r2SCAN predicts that Pb5Se4Te (I4/m) has a unit cell volume of 611.7 Å³ and a number of atoms in the cell of 20.
MACE-MPA-0 (machine-learned potential) gives Ti5O2 (C2/c) a unit cell volume of 363.9 Å³ and a number of atoms in the cell of 28.
MACE-MPA-0 (machine-learned potential) predicts that hcp palladium (P63/mmc) has a unit cell volume of 31.23 Å³ and a number of atoms in the cell of 2.
PBEsol gives NiSb2 (Pnnm) a unit cell volume (6 atoms) of 123.8 Å³.
B3LYP gives NaGaSe2 (I-42d) (remark: doubtful: it relaxed to a cell whose proportions differ from the given one's by over 8%) a unit cell volume (16 atoms) of 448.7 Å³.
r2SCAN+rVV10 gives Rb2CuRhCl6 (Fm-3m) a unit cell volume of 907.6 Å³ and a number of atoms in the cell of 40.
PBE+D3 predicts that Ag2CO3 (C2/m) (remark: doubtful: it relaxed to a cell whose proportions differ from the given one's by over 8%) has a unit cell volume of 315.7 Å³ and a number of atoms in the cell of 24.
r2SCAN gives Ba4Mg3In2 (C2/m) a unit cell volume of 704.2 Å³, a number of atoms in the cell of 18 and a volume per atom of 39.12 Å³.
rigid-ion Morse (force field) gives BaSnO3 (Cmcm) a unit cell volume of 288.6 Å³ and a number of formula units Z of 4.
HSE06 gives Ta4V4Fe3Co (P4/nbm) (remark: doubtful: the cell isn't fully relaxed) a unit cell volume (Z = 2) of 335.5 Å³.
HSE06 predicts that InGa2BSb4 (R3m) has a unit cell volume (hexagonal axes) of 660.9 Å³ and a number of formula units Z of 3.
r2SCAN predicts that ZnPt5P (P4/mmm) has a unit cell volume of 105.0 Å³, a number of atoms in the cell of 7 and a volume per atom of 14.99 Å³.
GFN1-xTB (tight binding) predicts that In2GaAlAs4 (P3m1) has a unit cell volume (8 atoms) of 197.7 Å³.
rVV10 predicts that CdI2-type TiCl2 (P-3m1) has a unit cell volume (Z = 1) of 62.88 Å³.
vdW-DF2 gives TlInS2-II (R-3m) a unit cell volume (hexagonal axes) of 333.0 Å³ and a number of atoms in the cell of 12.
rev-vdW-DF2 predicts that Cd2GeSn3Se6 (C2/m) has a unit cell volume of 623.8 Å³ and a number of atoms in the cell of 24.